DFT results

La6InGa in P4/mmm by DFT-r2SCAN => free-carrier plasma energy without interband screening 3.61 eV, lowest volume plasmon energy Ep 9.90 eV, −ε′/ε″ (633 nm) 0.43, solar-weighted absorptance of an optically thick sample 33 %, visible light transmittance of a 10 nm film 19 %, width of the hyperbolic region 0.00 eV